Simulation summary

* Sr3Ir2Zn4 in C2/m: r2SCAN L* (CIELAB colour) 78, CIELAB a* -1, b* (CIELAB color) 1, colour coordinate C* (CIELAB) 1
* La3Ge4 in Cmcm: r2SCAN L* (CIELAB colour) 78, CIELAB a* -1, b* (CIELAB color) 2, colour coordinate C* (CIELAB) 3
* Eu2Sc2Ge2O in I4/mmm: r2SCAN L* (CIELAB colour) 69, CIELAB a* 4, b* (CIELAB color) 1, colour coordinate C* (CIELAB) 4
* FeRh4Zn2Ge in P4/mmm: r2SCAN L* (CIELAB colour) 78, CIELAB a* 1, b* (CIELAB color) -3, colour coordinate C* (CIELAB) 3
* PdHg4 in Im-3m: r2SCAN L* (CIELAB colour) 83, CIELAB a* 3, b* (CIELAB color) 12, colour coordinate C* (CIELAB) 12
* MgTi2Sn in P4/mmm: r2SCAN L* (CIELAB colour) 76, CIELAB a* 2, b* (CIELAB color) 3, colour coordinate C* (CIELAB) 4
* CaLa2Zn4Si4 in Immm: r2SCAN L* (CIELAB colour) 77, CIELAB a* -2, b* (CIELAB color) 1, colour coordinate C* (CIELAB) 2
* MgNiIrZn in F-43m: r2SCAN L* (CIELAB colour) 81, CIELAB a* 2, b* (CIELAB color) 3, colour coordinate C* (CIELAB) 3
* TiMoSi in Pnma: r2SCAN L* (CIELAB colour) 79, CIELAB a* 0.00, b* (CIELAB color) 5, colour coordinate C* (CIELAB) 5
* Ba3Ga4Sn4 in Immm: r2SCAN L* (CIELAB colour) 77, CIELAB a* -2, b* (CIELAB color) 0.00, colour coordinate C* (CIELAB) 2
* BaIrBi3 in Pmn2_1: r²SCAN+rVV10 L* (CIELAB colour) 75, CIELAB a* 2, b* (CIELAB color) 0.00, colour coordinate C* (CIELAB) 2
* TiFe4Pt in F-43m: r2SCAN L* (CIELAB colour) 82, CIELAB a* -1, b* (CIELAB color) 7, colour coordinate C* (CIELAB) 7